Simulation summary

formula, space group, case, method, remark, magnetic moment [μB per atom], lab value
SmCo3B2, P6/mmm, -, DFT (PBEsol), -, 0.80, saturation moment per atom 0.02 μB
In2Ga3O7, R-3m, -, r2SCAN meta-GGA, -, 0.00, -
Fe3IrP8 (iron iridium phosphide), P2/m, -, r2SCAN meta-GGA, -, 0.08, -
Ca6RhSb2, P-62m, -, r2SCAN+rVV10, -, 0.19, -
Tl2BaMnBr6 (thallium barium manganese bromide), P2_1/c, -, r2SCAN+U+rVV10, -, 0.00, -
Ac6OsO12 (actinium osmium oxide), R-3, -, r2SCAN meta-GGA, the magnetic order is undecided, 0.11, -
VSeI, I-4m2, -, r2SCAN+rVV10, -, 0.00, -
Ac3CoMn2O9, P-3m1, -, r2SCAN+U, -, 0.67, -
tungsten trioxide, I23, -, r2SCAN meta-GGA, -, 0.00, -
GeSSnTe, R3m, -, HSE06+D3, -, 0.00, -
K3As7, Cmc21, -, r2SCAN meta-GGA, -, 0.00, -
In2S15 (indium sulfide), R3, -, HSE06 hybrid DFT, -, 0.00, -
CaMnBr6 (calcium manganese bromide), C2, -, rVV10, -, 0.38, -
intermetallic Mn24Co5, P1, -, r2SCAN meta-GGA, -, 0.00, -
AgCrVSe4 (silver chromium vanadium selenide), Imma, -, r2SCAN+rVV10, -, 0.60, -
intermetallic Ti2MoCo, P4/mmm, -, MVS, -, 0.13, -
LaCu3O4 (lanthanum copper oxide), Pm-3n, -, r2SCAN+U, -, 0.25, -
MnCoZn4, P4/mmm, -3% uniaxial strain along [100], r2SCAN meta-GGA, -, 0.91, -
NaCl-type americium phosphide, -, "(110) surface plane, film thickness 6.0 Å", r2SCAN meta-GGA, -, 3.02, -
intermetallic Ni7Pt4, P-1, -, r2SCAN meta-GGA, -, 0.65, -
VCoGa, P-62m, -, r2SCAN meta-GGA, -, 0.00, -
Br5ClPu, Cm, -, r2SCAN+rVV10, -, 0.00, -
iron telluride, Fm-3m, at the lattice parameters of GaTe, DFT (PBEsol), -, 1.71, -
intermetallic TiCoPtAl, F-43m, -, DFT (PBEsol), -, 0.39, -
SrMn4Sb12 (strontium manganese antimonide), Im-3, -, r2SCAN meta-GGA, -, 0.00, -
Ni3Cr10O18, P-3, -, r2SCAN+U, -, 0.00, -
CaCuGe2O6, P21/c, -, r2SCAN meta-GGA, -, 0.00, -
intermetallic MnCo3Ga4, P4/mmm, "(110) surface plane, film thickness 9.9 Å", DFT (PBEsol), -, 0.37, -
C10H10Cu3N4O12, P2_1/c, -, r2SCAN+rVV10, -, 0.03, -
Zr2CuGe4 (zirconium copper germanide), Cmcm, -, r2SCAN meta-GGA, -, 0.00, -
intermetallic NpCu4Al8, I4/mmm, +4.5% (001) biaxial strain, r2SCAN meta-GGA, -, 0.33, -
CoFeO8P2, P2_1/m, -, r2SCAN+U, -, 0.00, -